In4GaP4Sb (Imm2)
functional: r2SCAN meta-GGA
shear modulus (Hill average): 33.19 GPa
Young's modulus (Hill average): 85.12 GPa
Poisson's ratio (Hill average): 0.282
Vickers hardness (empirical estimate): 5.012 GPa
longitudinal speed of sound in a polycrystal: 4.718 km/s

monoclinic Y4CoIrPd (P2/m)
functional: SevenNet-l3i5 (machine-learned potential)
shear modulus (Hill average): 19.87 GPa
Young's modulus (Hill average): 54.79 GPa
Poisson's ratio (Hill average): 0.379
longitudinal speed of sound in a polycrystal: 3.737 km/s
transverse speed of sound in a polycrystal: 1.649 km/s
elastic Debye temperature: 194.4 K

BaScGeF (P4/nmm), on the lattice of BaScSiF
functional: SevenNet-0 (machine-learned potential)
shear modulus (Hill average): 20.29 GPa
Young's modulus (Hill average): 54.59 GPa
elastic constant C11: 76.73 GPa
elastic constant C12: 50.36 GPa
elastic constant C13: 50.53 GPa
elastic constant C33: 72.67 GPa

triclinic ordered BeAl0.5Ga0.5SiN3 (P1)
functional: SevenNet-l3i5 (machine-learned potential)
shear modulus (Hill average): 135.9 GPa
Young's modulus (Hill average): 334.2 GPa
highest zone-centre vibration of the computed cell: 846.9 cm⁻¹
energy of mixing from BeAlSiN3 and BeGaSiN3 in the Cc structure: -0.388 meV/atom
Poisson's ratio (Hill average): 0.230
longitudinal speed of sound in a polycrystal: 10.13 km/s

trigonal CaSn2S3 (P-3m1)
functional: PET-MAD-S 1.6 (machine-learned potential)
shear modulus (Hill average): 31.70 GPa
Young's modulus (Hill average): 80.66 GPa
elastic constant C11: 94.94 GPa
elastic constant C12: 32.32 GPa
elastic constant C13: 45.80 GPa
elastic constant C33: 94.12 GPa

orthorhombic Ba2CdPBi (Cmc21)
functional: MACE-MPA-0+D3(BJ) (machine-learned potential)
shear modulus (Hill average): 17.64 GPa
Young's modulus (Hill average): 45.47 GPa
Poisson's ratio (Hill average): 0.289
longitudinal speed of sound in a polycrystal: 3.086 km/s
transverse speed of sound in a polycrystal: 1.682 km/s
elastic Debye temperature: 173.4 K

tetragonal YScV2O8 (I-4)
functional: PET-OMAD-S (machine-learned potential)
shear modulus (Hill average): 57.02 GPa
Young's modulus (Hill average): 152.6 GPa
highest zone-centre vibration of the computed cell: 814.8 cm⁻¹
energy of mixing from ScVO4 and YVO4 in the I41/a structure: 10.56 meV/atom
Poisson's ratio (Hill average): 0.339
longitudinal speed of sound in a polycrystal: 7.124 km/s

tetragonal Rb2Ba2BiSb (P-4m2)
functional: PET-MAD-S 1.6 (machine-learned potential)
shear modulus (Hill average): 9.77 GPa
Young's modulus (Hill average): 24.71 GPa
elastic constant C11: 29.79 GPa
elastic constant C12: 13.82 GPa
elastic constant C13: 8.72 GPa
elastic constant C33: 34.87 GPa

tetragonal Ti2HfZn3 (P4/mmm)
functional: DFT (PBEsol)
shear modulus (Hill average): 51.48 GPa
Young's modulus (Hill average): 136.0 GPa
elastic constant C11: 150.7 GPa
elastic constant C12: 113.5 GPa
elastic constant C13: 114.6 GPa
elastic constant C33: 152.1 GPa

PbSn4O9 (C2)
functional: HSE06 hybrid DFT
remark: doubtful: the cell is unstable against strain in DFT
shear modulus (Hill average): 30.19 GPa
Young's modulus (Hill average): 81.18 GPa
Poisson's ratio (Hill average): 0.344
longitudinal speed of sound in a polycrystal: 4.519 km/s
transverse speed of sound in a polycrystal: 2.202 km/s
elastic Debye temperature: 293.9 K

cubic FeCoPt6 (Fm-3m), 1/1 SL
functional: PET-OMat-S (machine-learned potential)
shear modulus (Hill average): 81.44 GPa
Young's modulus (Hill average): 213.0 GPa
Poisson's ratio (Hill average): 0.308
longitudinal speed of sound in a polycrystal: 4.028 km/s
transverse speed of sound in a polycrystal: 2.122 km/s
elastic Debye temperature: 288.0 K

In5BP3Sb3 (P3m1)
functional: r2SCAN meta-GGA
shear modulus (Hill average): 29.08 GPa
Young's modulus (Hill average): 74.74 GPa
elastic constant C11: 97.67 GPa
elastic constant C12: 35.95 GPa
elastic constant C13: 32.50 GPa
elastic constant C33: 126.5 GPa

orthorhombic Ta4VRe6Si (Amm2)
functional: PET-MAD-S 1.6 (machine-learned potential)
shear modulus (Hill average): 106.4 GPa
Young's modulus (Hill average): 273.6 GPa
highest zone-centre vibration of the computed cell: 246.2 cm⁻¹
energy of mixing from V5Re6Si and Ta5Re6Si in the Cmmm structure: 26.19 meV/atom
Poisson's ratio (Hill average): 0.286
longitudinal speed of sound in a polycrystal: 4.526 km/s

half-Heusler TaPtGa
functional: DFT (PBEsol)
shear modulus (Hill average): 75.25 GPa
Young's modulus (Hill average): 199.9 GPa
elastic constant C11: 260.7 GPa
elastic constant C12: 160.1 GPa
elastic constant C44: 98.62 GPa